Computed values

| compound | symmetry | functional | result |
|---|---|---|---|
| monoclinic AcPbLiS₃ | #11 | r²SCAN+SOC | energy separation of the spin-split valence bands 0.00 meV; linear-in-k valence-band spin-splitting parameter 0.00 eV Å; spin splitting of the conduction band 0.00 meV; linear spin-splitting coefficient of the conduction band 0.00 eV Å |
| orthorhombic BaGeO₃ | #19 | r2SCAN | position of the strongest infrared absorption band 762 cm⁻¹; integrated molar absorption coefficient of the strongest IR band 341 km/mol; combined IR intensity of all vibrational modes 2629 km/mol; maximum polar-mode LO frequency ω_LO 839 cm⁻¹ |